Calculated properties

crystal & symmetry & case & method & electronic heat capacity coefficient γ [mJ/(mol K²)] & experiment \\
\hline
trigonal BaSr$_{2}$RuSb$_{2}$O$_{6}$ & P3m1 & +2% biaxial strain in the (0001) plane & PBEsol+DMFT & 8.38 & - \\
orthorhombic Ba$_{2}$CuS$_{3}$ & Immm & - & PBEsol+DMFT & 1.746 & - \\
tetragonal CaRhCoP$_{2}$ & I$\bar{4}$m2 & (100) surface plane, 5.8 Å film & PBEsol+DMFT & 4.945 & - \\
tetragonal VMn$_{2}$ & I4/mmm & - & PBEsol+DMFT & 13.224 & - \\
tetragonal Ni$_{5}$MgAs & P4/mmm & - & PBEsol+DMFT & 19.502 & - \\
tetragonal HfPt$_{2}$Ni & I4/mmm & - & PBEsol+DMFT & 6.020 & - \\
CaNiZnSi2 & I-4m2 & - & PBEsol+DMFT & 4.685 & - \\
Ru9Al & P-6m2 & on the lattice of Ru9Co & PBEsol+DMFT & 19.96 & - \\
cubic AuNiSb & F$\bar{4}$3m & - & PBEsol+DMFT & 4.557 & - \\
rhombohedral Rh$_{3}$Co$_{4}$ & R3m & (11$\bar{2}$0) surface plane, 3.9 Å film & PBEsol+DMFT & 155.12 & - \\
HfCo2P2 & P-3m1 & (11-20) surface, 12.7 Å film & PBEsol+DMFT & 15.155 & - \\
1T-niobium diselenide (NbSe2) & - & - & PBEsol+DMFT & 4.731 & NbSe2 (P63/mmc): Sommerfeld coefficient = 20.49 mJ/(mol K²) \\